Computed values

Task: estimate the DFT-PBEsol result for Au2C2N2SeS in Pm.
Answer: mean distance from the Au site to its first shell of neighbours 2.000 Å